DFT results

CsClF2 (space group #58)
functional: DFT (LDA)
reciprocal of the direction-averaged inverse hole effective mass: 3.311 mₑ

hübnerite (MnWO4)
functional: BLYP
enthalpy of formation: -2.12 eV/atom
experiment: formation enthalpy -1305 kJ/mol, or -2.254 eV/atom (monoclinic, 298 K)

MgInAlSe4 (space group #82), neutral missing Al atom, in the aluminum-rich limit
functional: r²SCAN+rVV10
energy of formation: 4.69 eV

CuSi23O48 (space group #5)
functional: DFT (r2SCAN)
average volume per atom: 12.7 A^3/atom

PtS2 (space group R-3m)
functional: r²SCAN+rVV10
K0: 48 GPa

cubic TiTc(100) on a tetragonal ZnIn2Te4(100) substrate
functional: r²SCAN+rVV10
remark: this method failed a lab check: work of separation
interfacial work of separation: 2.46 J/m^2

Heusler MnCo2Ge, Mg-for-Ge substitution, substituted fraction x = 1/8
functional: DFT (r2SCAN)
remark: doubtful: it includes the strain energy of another functional's geometry
substitution energy E_sub: 1.52 eV

La2CoAg (space group #11)
functional: r²SCAN+rVV10
G-modulus: 16 GPa
E-modulus: 43 GPa

Co2B2O5 (space group P-1)
functional: hybrid DFT (HSE06)
max abs(m) in Co atomic spheres: 2.63 μB

C13H18BrClO3 (space group #4)
functional: r²SCAN+rVV10
mean C Bader volume: 8.0 Å3
mean H Bader volume: 6.4 Å3
mean O Bader volume: 15.5 Å3
mean Br Bader volume: 33.8 Å3
mean Cl Bader volume: 29.7 Å3

TaCo (space group #62)
functional: DFT (r2SCAN)
DOS at the Fermi level: 0.34 per eV per atom

BaAg2CrS4 (space group I222)
functional: r²SCAN + SOC
magnetic polarization J (spin only): 0.12 T

ScInSe3 (space group #11)
functional: DFT (LDA)
reciprocal of the direction-averaged inverse hole effective mass: 0.416 mₑ

tetragonal AlInAs2(112) [zincblende (110)] on a cubic TlBr(110) substrate
functional: r²SCAN+rVV10
interfacial work of separation: 0.59 J/m^2
closest atomic contact across the interface: 2.50 Å
interface dipole: 1.00 eV

VRuIrAl (space group #216)
functional: DFT (r2SCAN)
absorption cross section per unit volume of a small sphere in water from 400 to 700 nm: 7.1 μm²/μm³
absorption cross section per unit volume of a small sphere in water from 700 to 1350 nm: 1.7 μm²/μm³

Sr3TeO6 (space group #2)
functional: derived from HSE06, and from the study of self-trapping (r²SCAN, with the carrier's self-interaction removed), with any spin-orbit correction
calculated energy gap, corrected for any spin-orbit coupling, minus the depth of the self-trapped electron state below the CBM: 2.74 eV